Computed values

crystal, symmetry, system, functional, remark, result
CdHg2STe2, Cmc2_1, electrons as charge carriers, r²SCAN+SOC, "The undoped crystal's own electrons and holes change the coefficient by 10 μV/K or more up to 10¹⁸ per cm³ at 600 K and up to 10¹⁹ at 900 K, and the second set's often at heavier doping and lower temperature too. Those values hang on the gap, and on giving electrons and holes the same relaxation time. r2SCAN usually makes a gap too narrow. HSE06 gives these bands a gap of 0.47 eV", 600 K Seebeck coefficient when doped to 1e+18 carriers per cubic centimeter -118 μV/K; 600 K Seebeck coefficient when doped to 1e+19 carriers per cubic centimeter -78 μV/K
Ag5(PO4)F2, Amm2, electrons, HSE06+SOC, -, 600 K Seebeck coefficient when doped to 1e+18 carriers per cubic centimeter -482 μV/K; 600 K Seebeck coefficient when doped to 1e+19 carriers per cubic centimeter -287 μV/K; 600 K Seebeck coefficient when doped to 1e+20 carriers per cubic centimeter -116 μV/K
MgSiO3 post-perovskite, Cmcm, electrons, r²SCAN+SOC, -, 600 K Seebeck coefficient when doped to 1e+18 carriers per cubic centimeter -466 μV/K; 600 K Seebeck coefficient when doped to 1e+19 carriers per cubic centimeter -272 μV/K; 600 K Seebeck coefficient when doped to 1e+20 carriers per cubic centimeter -106 μV/K
GaAlTe3, Cc, electrons, HSE06+SOC, -, 600 K Seebeck coefficient when doped to 1e+18 carriers per cubic centimeter -483 μV/K; 600 K Seebeck coefficient when doped to 1e+19 carriers per cubic centimeter -289 μV/K; 600 K Seebeck coefficient when doped to 1e+20 carriers per cubic centimeter -126 μV/K; 600 K Seebeck coefficient when doped to 1e+21 carriers per cubic centimeter -60 μV/K
GaH2Na3O9P2, C2/m, hole-type charge carriers, r²SCAN+SOC, "The holes are so heavy that they may hop rather than move in bands, which the calculation assumes", 600 K Seebeck coefficient when doped to 1e+18 carriers per cubic centimeter 767 μV/K; 600 K Seebeck coefficient when doped to 1e+19 carriers per cubic centimeter 569 μV/K; 600 K Seebeck coefficient when doped to 1e+20 carriers per cubic centimeter 370 μV/K; 600 K Seebeck coefficient when doped to 1e+21 carriers per cubic centimeter 167 μV/K
P2S6Zr, P4_2/m, electrons as charge carriers, r²SCAN+SOC, -, 600 K Seebeck coefficient when doped to 1e+18 carriers per cubic centimeter -576 μV/K; 600 K Seebeck coefficient when doped to 1e+19 carriers per cubic centimeter -379 μV/K; 600 K Seebeck coefficient when doped to 1e+20 carriers per cubic centimeter -197 μV/K; 600 K Seebeck coefficient when doped to 1e+21 carriers per cubic centimeter -78 μV/K
Ba3F2O5Sc2, I4/mmm, hole-type charge carriers, r²SCAN+SOC, -, 600 K Seebeck coefficient when doped to 1e+18 carriers per cubic centimeter 717 μV/K; 600 K Seebeck coefficient when doped to 1e+19 carriers per cubic centimeter 519 μV/K; 600 K Seebeck coefficient when doped to 1e+20 carriers per cubic centimeter 322 μV/K; 600 K Seebeck coefficient when doped to 1e+21 carriers per cubic centimeter 140 μV/K
C6FeN6Sn2, P-3, electrons as charge carriers, r²SCAN+SOC, -, 600 K Seebeck coefficient when doped to 1e+18 carriers per cubic centimeter -774 μV/K; 600 K Seebeck coefficient when doped to 1e+19 carriers per cubic centimeter -576 μV/K; 600 K Seebeck coefficient when doped to 1e+20 carriers per cubic centimeter -378 μV/K; 600 K Seebeck coefficient when doped to 1e+21 carriers per cubic centimeter -186 μV/K
BiO3Sc, Pnma, hole-type charge carriers, HSE06+SOC, -, 600 K Seebeck coefficient when doped to 1e+18 carriers per cubic centimeter 769 μV/K; 600 K Seebeck coefficient when doped to 1e+19 carriers per cubic centimeter 571 μV/K; 600 K Seebeck coefficient when doped to 1e+20 carriers per cubic centimeter 373 μV/K; 600 K Seebeck coefficient when doped to 1e+21 carriers per cubic centimeter 178 μV/K
O8Pd3Sr2, R-3m, electrons as charge carriers, HSE06+SOC, -, 600 K Seebeck coefficient when doped to 1e+18 carriers per cubic centimeter -765 μV/K; 600 K Seebeck coefficient when doped to 1e+19 carriers per cubic centimeter -566 μV/K; 600 K Seebeck coefficient when doped to 1e+20 carriers per cubic centimeter -368 μV/K; 600 K Seebeck coefficient when doped to 1e+21 carriers per cubic centimeter -167 μV/K
Bi2Ge3Te6, R3m, electrons as charge carriers, r²SCAN+SOC, "The undoped crystal's own electrons and holes change the coefficient by 10 μV/K or more up to 10²⁰ per cm³ at 300 K, up to 10²⁰ at 600 K and up to 10²¹ at 900 K, and the second set's often at heavier doping and lower temperature too. Those values hang on the overlap, and on giving electrons and holes the same relaxation time. r2SCAN can close a real gap. HSE06 gives these bands no gap", 600 K Seebeck coefficient when doped to 1e+18 carriers per cubic centimeter -19 μV/K; 600 K Seebeck coefficient when doped to 1e+19 carriers per cubic centimeter -22 μV/K; 600 K Seebeck coefficient when doped to 1e+20 carriers per cubic centimeter -51 μV/K; 600 K Seebeck coefficient when doped to 1e+21 carriers per cubic centimeter -61 μV/K
Y3SbO3, C2/m, electrons, r²SCAN+SOC, "The undoped crystal's own electrons and holes change the coefficient by 10 μV/K or more up to 10¹⁹ per cm³ at 600 K and up to 10²⁰ at 900 K, and the second set's often at heavier doping and lower temperature too. Those values, of which some even have their sign reversed, hang on the gap, and on giving electrons and holes the same relaxation time. r2SCAN usually makes a gap too narrow. HSE06 gives these bands a gap of 0.95 eV", 600 K Seebeck coefficient when doped to 1e+18 carriers per cubic centimeter 96 μV/K; 600 K Seebeck coefficient when doped to 1e+19 carriers per cubic centimeter -531 μV/K; 600 K Seebeck coefficient when doped to 1e+20 carriers per cubic centimeter -356 μV/K; 600 K Seebeck coefficient when doped to 1e+21 carriers per cubic centimeter -154 μV/K